{"compound": "SrPtGeSi₂", "space_group": "No. 42", "method": "DFT-HSE06", "cell volume [Å³]": 382.1, "number of formula units Z": 4}
{"compound": "HfPdNiAl", "space_group": "No. 187", "method": "DFT-PBEsol", "unit-cell volume (8 atoms) [Å³]": 122.4}
{"compound": "AgI", "space_group": "Fm-3m", "method": "DFT-PBE", "volume of the unit cell (8 atoms) [Å³]": 233.3}
{"compound": "Heusler YMgZn₂", "method": "DFT-r2SCAN", "volume of the unit cell (Z = 4) [Å³]": 312.5}
{"compound": "RbAu", "space_group": "Fm-3m", "method": "DFT-r2SCAN", "conventional cell volume (8 atoms) [Å³]": 336.8}
{"compound": "Sm₄GaSbS₉", "space_group": "No. 41", "method": "PBE+D3", "unit cell volume [Å³]": 2669, "number of atoms in the cell": 120, "volume per atom [Å³]": 22.24}
{"compound": "NaZnSbSe4", "space_group": "I-4", "method": "r2SCAN+rVV10", "cell volume V [Å³]": 394.2, "number of atoms in the cell": 14}
{"compound": "B2 PdAl", "space_group": "Pm-3m", "method": "DFT-PBEsol", "unit-cell volume [Å³]": 28.20, "number of atoms in the cell": 2}
{"compound": "CdTe (cadmium telluride)", "space_group": "No. 129", "method": "r2SCAN+rVV10", "unit-cell volume (4 atoms) [Å³]": 124.4, "volume per atom [Å³]": 31.10}
{"compound": "BaRh2S6", "space_group": "P-31m", "method": "DFT-HSE06", "unit cell volume [Å³]": 185.9, "number of formula units Z": 1}
{"compound": "Na₄TeO₅", "space_group": "No. 2", "method": "MACE-MPA-0 (machine-learned potential)", "unit cell volume [Å³]": 259.1, "number of atoms in the cell": 20}
{"compound": "SnCN₂", "space_group": "No. 166", "method": "DFT-PBEsol", "unit cell volume (hexagonal axes) [Å³]": 190.6, "number of atoms in the cell": 12, "volume per atom [Å³]": 15.88}
{"compound": "cristobalite-type BPO4", "space_group": "I-4", "method": "DFT-HSE06", "unit cell volume (Z = 2) [Å³]": 128.5, "volume per atom [Å³]": 10.71}
{"compound": "Ni3GeAs5", "space_group": "Pmn21", "method": "DFT-r2SCAN", "volume of the conventional unit cell [Å³]": 290.7, "number of formula units Z": 2}
{"compound": "SnGe2SiO8", "space_group": "C2/m", "method": "DFT (LDA)", "volume of the unit cell [Å³]": 225.9, "number of atoms in the cell": 24}
{"compound": "MgLa₂MnO₆", "space_group": "No. 148", "method": "SevenNet-l3i5 (machine-learned potential)", "cell volume V (hexagonal axes, 30 atoms) [Å³]": 361.2, "volume per atom [Å³]": 12.04}
{"compound": "Mg₂BN₂H", "space_group": "No. 12", "method": "DFT-r2SCAN", "unit cell volume [Å³]": 195.6, "number of formula units Z": 2}
{"compound": "Ti₃Se₂Te₄", "space_group": "No. 187", "method": "r2SCAN+rVV10", "unit-cell volume (Z = 1) [Å³]": 241.0}
{"compound": "Y₅PtTe₄", "space_group": "No. 139", "method": "DFT-PBEsol", "unit cell volume [Å³]": 544.2, "number of formula units Z": 2, "volume per atom [Å³]": 27.21}
{"compound": "UNi₂Si₂", "space_group": "No. 139", "method": "DFT-r2SCAN", "cell volume V [Å³]": 149.4, "number of atoms in the cell": 10}
{"compound": "WMoSSe₃", "space_group": "No. 156", "method": "r2SCAN+D3(BJ)", "unit cell volume (6 atoms) [Å³]": 118.8}
{"compound": "BaAlGaTe₄", "space_group": "No. 111", "method": "DFT-PBEsol", "unit cell volume (14 atoms) [Å³]": 472.7, "volume per atom [Å³]": 33.77}
{"compound": "La₂Cu₂O₂TeS", "space_group": "No. 99", "method": "DFT-r2SCAN", "volume of the conventional unit cell (Z = 1) [Å³]": 149.6}
{"compound": "TaSnSe₄", "space_group": "No. 10", "method": "rev-vdW-DF2", "conventional cell volume (Z = 1) [Å³]": 149.9}
{"compound": "Li3CrFe4O8", "space_group": "C2/m", "method": "PBE+U", "cell volume (32 atoms) [Å³]": 312.6}
{"compound": "Ta₆PtAl₂", "space_group": "No. 189", "method": "DFT-r2SCAN", "unit cell volume [Å³]": 157.6, "number of formula units Z": 1, "volume per atom [Å³]": 17.52}
{"compound": "LaRhPdGe₂", "space_group": "No. 119", "method": "DFT-r2SCAN", "conventional cell volume [Å³]": 190.9, "number of atoms in the cell": 10}
{"compound": "NiCu2Al", "space_group": "R-3m", "method": "TPSS", "cell volume V (hexagonal axes) [Å³]": 144.8, "number of formula units Z": 3}
{"compound": "NiPdSi", "space_group": "No. 189", "method": "HSEsol", "volume of the conventional unit cell (Z = 3) [Å³]": 110.4, "volume per atom [Å³]": 12.26}
{"compound": "AgAlS₂ (silver aluminum sulfide)", "space_group": "No. 40", "method": "DFT-PBEsol", "unit cell volume [Å³]": 667.0, "number of atoms in the cell": 32}
{"compound": "LaPdZn", "space_group": "No. 62", "method": "DFT-r2SCAN", "unit cell volume (Z = 4) [Å³]": 258.2}
{"compound": "VCu₂", "space_group": "No. 191", "method": "DFT-r2SCAN", "unit-cell volume [Å³]": 36.45, "number of formula units Z": 1}